Calculated properties

crystal	space group	system	theory	remark	result	experimental value
Pm-3m NiAl(110) on Pca21 ZrO2(100), fit 2	-	-	r2SCAN+rVV10	-	shortest interatomic distance across the interface 1.82 angstrom; interface dipole 0.686 eV	-
LaMg5Ni2 intermetallic	Immm	-	r2SCAN meta-GGA	-	shear modulus of elasticity 22.1 GPa; modulus of elasticity in tension 58.3 GPa; lateral contraction ratio ν 0.32; mass per unit volume 3.79 g/cm3; bulk modulus 53.9 GPa; elastic anisotropy index Aᵁ 1.2	-
Cs3H2F	Immm	+1.5% biaxial strain in the (001) plane	DFT (PBEsol)	-	E_strained − E_unstrained 1.072 meV atom⁻¹; average in-plane stress (tensile positive) 0.390 GPa	-
cobaltosic oxide	Fd-3m	-	r2SCAN+U fit to orders	-	magnon band width W_mag (fit to spin configurations) 16 meV; Curie-Weiss temperature from energy mapping -74 K; magnon velocity v_m by energy-mapping analysis 5.8 km s⁻¹; T_N^MF (total-energy mapping) 62 K	Curie-Weiss temperature = -53 K (spinel, fit with temperature-independent susceptibility term)
La2CuAl7 intermetallic	P4mm	-	r2SCAN meta-GGA	-	bulk elastic modulus 79 GPa	-
Hf3Co2Au3	P-62m	-	r2SCAN meta-GGA	-	computed electronic band gap 0.00 eV	-
strontium niobium oxynitride	Ima2	-	r2SCAN+SOC	The undoped crystal's own electrons and holes change the coefficient by 10 μV/K or more up to 10¹⁹ per cm³ at 900 K, and the second set's often at heavier doping and lower temperature too. Those values hang on the gap, and on giving electrons and holes the same relaxation time. r2SCAN usually makes a gap too narrow. HSE06 gives these bands a gap of 1.37 eV	ratio of electrical conductivity to relaxation time at 600 K without doping 0.0033 ×10¹⁸ per Ω m s; ratio of electrical conductivity to relaxation time at 900 K without doping 0.090 ×10¹⁸ per Ω m s	-
Fe6AlSi5 (iron aluminum silicide)	Immm	-	r2SCAN meta-GGA	-	CIELAB lightness 75; CIE a* -5; b* 4; C* 7	-
Sr2AgAl7 intermetallic	P-4m2	-	r2SCAN meta-GGA	-	absorptive part of the interband relative permittivity at 0.5 eV 31; absorptive part of the interband relative permittivity at 0.75 eV 39; absorptive part of the interband relative permittivity at 1 eV 27; absorptive part of the interband relative permittivity at 1.25 eV 25; absorptive part of the interband relative permittivity at 1.5 eV 25; absorptive part of the interband relative permittivity at 2 eV 28	-
Bi3Te (bismuth telluride)	Pmmn	-	r2SCAN+rVV10	-	bare intraband plasma frequency ħω_p 9.33 eV; unscreened plasma energy (minimum over polarisation directions) 8.78 eV; lowest bulk plasmon energy 5.37 eV; LSPR quality factor −ε′/ε″ (λ = 633 nm) 4.1; percentage of solar radiation absorbed by an opaque slab 8 %; fraction of daylight transmitted by a 10-nm-thick film 24 %	-
Sr3InRhO6 (strontium indium rhodium oxide)	R-3c	-	r2SCAN shifted to the HSE06 gap	-	n(E ⊥ c) at 589 nm 2.08; n_c(589 nm) 2.23	-
Ca2Rh3Sb (calcium rhodium antimonide)	R-3m	-	r2SCAN, for its lowest face	-	surface energy 1.21 J m-2; work function 3.03 eV	-